| Compound | Space group | Functional | Result |
|---|---|---|---|
| rhombohedral InGaZnO$_{4}$(11$\bar{2}$0) grown on trigonal Te(10$\bar{1}$0) | - | r2SCAN+rVV10 with HSE06 band edges | VBO (InGaZnO$_{4}$ − Te) -2.18 eV; CBO (InGaZnO$_{4}$ − Te) 0.391 eV |
| GaAl$_{2}$P$_{2}$Sb | I$\bar{4}$m2 | PBEsol | harmonic average of the effective mass of holes over crystal directions 0.224 m0; shear modulus (VRH average) 39.64 GPa; Hill-averaged Young's modulus 100.6 GPa; second-order elastic constant C$_{11}$ 134.4 GPa; second-order elastic constant C$_{12}$ 29.08 GPa |
| RhPd$_{2}$Sb$_{6}$ | P$\bar{3}$1m | r²SCAN | nearest-neighbour Pd–Sb distance 2.66 angstrom; nearest-neighbour Rh–Sb distance 2.67 angstrom |
| MnAg4ZnAl2 | P4/mmm | PET-OMat-S (machine-learned potential) | bulk modulus B 93 GPa |